{"formula": "C10H10Cl2N6O2Zn", "sg": "P21/m", "xc": "r²SCAN+rVV10", "energy offset between the first and second valence bands [eV]": 0.00}
{"formula": "monoclinic CdCl6Cs2Li2", "sg": "C2/m, No. 12", "xc": "r²SCAN+rVV10", "energy offset between the first and second valence bands [eV]": 0.06}
{"formula": "monoclinic AlBaSe4Y", "sg": "P21/m, No. 11", "xc": "r²SCAN+rVV10", "energy offset between the first and second valence bands [eV]": 0.31}
{"formula": "tetragonal CaF8Y2", "sg": "P4/mmm, No. 123", "xc": "r²SCAN", "energy offset between the first and second valence bands [eV]": 0.17}
{"formula": "Rb2TlZrOF5", "sg": "I4mm", "xc": "r²SCAN", "energy offset between the first and second valence bands [eV]": 1.08}
{"formula": "monoclinic Ca2PbSe4Sr", "sg": "P2/m, No. 10", "xc": "r²SCAN+rVV10", "energy offset between the first and second valence bands [eV]": 0.51}
{"formula": "monoclinic F7Rb3Zr", "sg": "Cm, No. 8", "xc": "r²SCAN", "energy offset between the first and second valence bands [eV]": 0.01}
{"formula": "triclinic Tl2Cr2O7 (thallium dichromate)", "sg": "P-1, No. 2", "xc": "r²SCAN", "energy offset between the first and second valence bands [eV]": 0.08}
{"formula": "orthorhombic HNa2PS4", "sg": "Pmn21, No. 31", "xc": "r²SCAN+rVV10", "energy offset between the first and second valence bands [eV]": 0.00}
{"formula": "hexagonal CuGeNd3S7", "sg": "P63, No. 173", "xc": "r²SCAN", "energy offset between the first and second valence bands [eV]": 0.00}
{"formula": "monoclinic C17H21BrO", "sg": "P21, No. 4", "xc": "r²SCAN+rVV10", "energy offset between the first and second valence bands [eV]": 0.00}
{"formula": "triclinic C20H18N2O6", "sg": "P-1, No. 2", "xc": "r²SCAN+rVV10", "energy offset between the first and second valence bands [eV]": 1.66}